Formula & Symmetry & Method & Result \\
\hline
In2Ba3P4 & C2/c & r2SCAN+rVV10 & zero-frequency permittivity ε(0) used in polaron modelling 18.2; mean longitudinal optical phonon energy ħω_LO 27 meV \\
SrNaP & Pnma & r²SCAN & zero-frequency permittivity ε(0) used in polaron modelling 15.7 \\